{"formula": "Tl2TiS4", "sg": "Pbca", "xc": "r2SCAN+rVV10 shifted to the HSE06 gap", "computed energy difference ΔE (absorption onset minus band gap) [eV]": 0.02, "photon energy at which the direct absorption coefficient reaches 10 μm⁻¹ [eV]": 2.22, "ideal solar cell efficiency η (thickness L = 0.5 μm, direct absorption) [%]": 21.3}
{"formula": "zinc-blende BP", "xc": "r2SCANh", "computed band gap [eV]": 1.9, "measured": "band gap = 2.1 eV (indirect)"}
{"formula": "RuIn2", "sg": "P4/mmm, no. 123", "xc": "HSE06", "bulk modulus B [GPa]": 119}
{"formula": "Pb3Hg2S5", "sg": "I4/mmm, no. 139", "xc": "r²SCAN", "V/N [Å^3/atom]": 25}
{"formula": "KV2SbO8", "sg": "Pnma, no. 62", "xc": "r²SCAN", "constant-volume specific heat capacity at 298 K [kJ/(kg K)]": 0.563}
{"formula": "ZrOSe", "sg": "P4/nmm, no. 129", "xc": "r2SCAN shifted to the HSE06 gap", "refractive index at 589 nm (E ⊥ c)": 3.82, "refractive index along the c axis at 589 nm": 3.71}
{"formula": "TiNb2AlC2", "sg": "P3m1, no. 156", "xc": "PBEsol", "E_f [eV/atom]": -0.7}
{"formula": "Hf4Pt3NiGe4", "sg": "R3m, no. 160", "xc": "r2SCAN0", "computed minimum direct band gap [eV]": 2.559}
{"formula": "In2Se3", "sg": "I4_1md, no. 109", "case": "at 300 K", "xc": "r2SCAN+rVV10", "force from third-order IFCs as % of that from second-order IFCs at classical thermal displacements": 21, "percentage contribution of four-phonon processes to the scattering of heat-carrying phonons": 36, "wave-like tunneling share of κL in percent": 9}
{"formula": "cubic PbVO3", "sg": "Pm-3m", "xc": "r2SCAN+U", "average Bader volume per Pb atom [Å³]": 17.8, "average Bader volume per V atom [Å³]": 6.8, "average Bader volume per O atom [Å³]": 11.2}
{"formula": "MgSn3Cl8", "sg": "C222, no. 21", "xc": "r2SCAN + spin-orbit coupling", "magnitude of the valence-band spin splitting [meV]": 0.00, "magnitude of the conduction-band spin splitting [meV]": 34, "SOC-induced spin-splitting parameter α (conduction band) [eV Å]": 0.22}
{"formula": "Rb6O2ClBr", "sg": "Cmmm, no. 65", "xc": "HSE06", "computed minimum direct band gap [eV]": 1.762}